| Formula | Symmetry | Functional | Remark | Total magnetic moment [μB per formula unit] |
|---|---|---|---|---|
| Mn4Pd4Fe | C2/m, no. 12 | HSE | not the ground state | 21.46 |
| Sc2GeTe | Cmcm, no. 63 | r²SCAN | - | 0.00 |
| Hg3O2 | P21/c | r²SCAN+rVV10 | - | 0.00 |
| Ir2RuSrB2 | Cmmm, no. 65 | r²SCAN | - | 0.00 |
| InAl3P4 | P-43m | r²SCAN | - | 0.00 |
| Mo2P3 | C2/m | r²SCAN | - | 0.00 |
| SnHfS4 | P2/m, no. 10 | HSE06+D3 | - | 0.00 |
| Ni3Ir | P4/mmm, no. 123 | HSE | doubtful: the cells may be in different spin or electronic states, so their differences needn't come from the stated change; another spin order may be lower | 3.31 |
| scandium selenite (Sc2(SeO3)3) | P63/m, no. 176 | r²SCAN+rVV10 | - | 0.00 |
| SnCsP | P63mc, no. 186 | r²SCAN | - | 0.00 |
| CaScAl3O7 | P21 | HSE | - | 0.00 |
| Ni3Rh2 | Immm, no. 71 | GGA-PBEsol | - | 1.49 |
| Hf2PtSr3O9 | Cmcm, no. 63 | r²SCAN | - | 0.00 |
| Al3Zr5 | I4/mcm, no. 140 | r²SCAN | the magnetic order is undecided | 2.53 |
| Tc3Fe13 | Amm2 | r²SCAN | - | 32.78 |
| copper(I) sulfate (Cu2SO4) | Fddd, no. 70 | r²SCAN+D4 | - | 0.00 |
| RhSrCl6 | R-3m, no. 166 | GGA-PBEsol | another spin order may be lower | 1.00 |
| RhI2Cl | C2/m, no. 12 | r²SCAN+rVV10 | - | 0.00 |
| GdCd4O10B3 | Cm, no. 8 | B3LYP | in its own antiferromagnetic order | 0.00 |
| cerium nitride (CeN) | Fm-3m, no. 225 | rVV10 | - | 0.51 |
| CdWAs2 | P-6m2, no. 187 | r²SCAN | - | 0.00 |
| CsInPo2 | I4/mcm | r²SCAN+rVV10 | - | 0.00 |
| V6Fe4Mg3O24 | P-1, no. 2 | r²SCAN | - | 0.00 |
| TaRuBa2O6 | Fm-3m, no. 225 | GGA-PBEsol | - | 0.99 |